{"compound": "ZrMn6Sn2Ge2As2", "space_group": "P6/mmm", "method": "r²SCAN", "conventional cell volume (13 atoms) [Å³]": 216.3}
{"compound": "Re3Ni", "space_group": "P6_3/mmc", "method": "r²SCAN+rVV10", "conventional cell volume (8 atoms) [Å³]": 107.7, "volume per atom [Å³]": 13.46}
{"compound": "YSbS3", "space_group": "P21/m", "method": "r²SCAN+SOC", "unit cell volume (Z = 2) [Å³]": 233.4, "volume per atom [Å³]": 23.34}
{"compound": "platinum monosilicide (PtSi)", "space_group": "P6_3/mmc", "method": "r²SCAN", "conventional cell volume [Å³]": 63.37, "number of atoms in the cell": 4}
{"compound": "La2Cr2O3Te2", "space_group": "I4/mmm", "method": "r²SCAN", "remark": "not the ground state", "volume of the conventional unit cell (18 atoms) [Å³]": 355.3}
{"compound": "Zn5S4Te", "space_group": "I-4m2", "method": "PBEsol", "conventional cell volume [Å³]": 417.0, "number of formula units Z": 2}
{"compound": "YFe2Si2", "space_group": "I4/mmm", "method": "PBEsol", "unit cell volume (10 atoms) [Å³]": 144.8}
{"compound": "Mn2InGa", "space_group": "P4/mmm", "method": "HSE06", "remark": "doubtful", "conventional cell volume [Å³]": 73.22, "number of formula units Z": 1}